{"formula": "ScAl2Ga2N5", "sg": "C2", "xc": "r2SCAN meta-GGA", "relative energy taking the Imm2 atomic ordering with 40% unlike-species pairs as zero [meV atom⁻¹]": 3.538}